Crystal & Space group & Case & Functional & Remark & Result \\
\hline
La2YPd9 & P4/mmm & - & r²SCAN & - & avg. Bader vol. (La) 18.0 Å³; avg. Bader vol. (Y) 13.3 Å³; avg. Bader vol. (Pd) 18.6 Å³ \\
CoRuRh$_2$ & Pmmm, orthorhombic & recoil-free γ-ray resonance absorption by ruthenium-99 & r²SCAN & - & δ$_{IS}$ (Ru, rel. to Ru metal) -0.03 mm/s; Ru quadrupole coupling constant 0.10 mm/s; principal EFG component V$_{zz}$ at the Ru site 1.29 ×10²¹ V/m²; quadrupole asymmetry parameter for ruthenium 0.32 \\
Cd$_2$Sn$_2$Sb$_3$As & C2, monoclinic & positive charge carriers (holes) & r2SCAN+SOC & The undoped crystal's own electrons and holes change the coefficient by 10 μV/K or more up to 10¹⁹ per cm³ at 300 K, up to 10¹⁹ at 600 K and up to 10²⁰ at 900 K, and the second set's often at heavier doping and lower temperature too. Those values, of which some even have their sign reversed, hang on the gap, and on giving electrons and holes the same relaxation time. r2SCAN usually makes a gap too narrow. HSE06 gives these bands a gap of 0.04 eV & maximum power factor per unit relaxation time (PF/τ) at 300 K 4.3 ×10¹⁰ W/(m K² s); maximum power factor per unit relaxation time (PF/τ) at 600 K 17 ×10¹⁰ W/(m K² s); maximum power factor per unit relaxation time (PF/τ) at 900 K 33 ×10¹⁰ W/(m K² s) \\
BAs(110)/BaPbO$_3$(001) interface & - & - & r2SCAN+rVV10 & - & ideal work of separation (W$_{sep}$) 3.21 J/m2; shortest distance across the interface 1.34 angstrom \\
Cd2SnSiAs4 & I-4 & - & r²SCAN & - & min. optical phonon freq. at Γ (imag. as negative) 47.16 cm-1; isotropic average of the lattice thermal conductivity tensor at 300 K 6.713 W/m·K; lattice thermal conductivity κ$_⊥$ (normal to c) at 300 K 6.959 W/m·K; c-axis phonon thermal conductivity κ$_{ph}$ at T = 300 K 6.220 W/m·K; directionally averaged lattice thermal conductivity at 300 K without isotope scattering 6.817 W/m·K \\
Co$_3$TiO$_8$ & P2$_1$/c, monoclinic & - & r2SCANh & - & mass per unit volume 5.49 g/cc; energy above the lowest-energy combination of other phases 150 meV/atom \\
R-3m B(11-20) on P3121 GeO2(10-11) & - & - & r2SCAN+rVV10 with HSE06 band edges & - & VBO (film relative to the substrate) 5.36 eV; CBO (film relative to the substrate) 1.98 eV \\
Sr$_4$AgAuN$_2$ & Amm2, orthorhombic & - & HSE & - & theoretical E$_g$ (with SOC) 0.00 eV \\
LaMo$_2$SbO$_9$ & C2/c, monoclinic & (010) facet, outermost layer 2 Sb, subsurface 2 O, 2 O and 6 O, from the bulk band edges & r²SCAN & - & E$_{vac}$ − E$_{VBM}$ 6.5 eV \\
SrHg$_2$Mg$_2$ & I4/mmm, tetragonal & - & HSE12s & - & density of states N(E) averaged over approximately E$_F$ ± 0.2 eV 0.497 states/eV per atom \\
ZnSe(110)/NdOBr(001) interface, coincidence cell 2 & - & - & r2SCAN+rVV10 & - & ideal work of separation (W$_{sep}$) 0.163 J/m2; shortest distance across the interface 3.47 angstrom; interfacial dipole shift 0.0328 eV \\
ZnGa$_2$GeN$_4$ & Pmn2$_1$, orthorhombic & - & TASK & - & theoretical difference between the minimum direct gap and the fundamental gap with the TASK functional 0.00 eV \\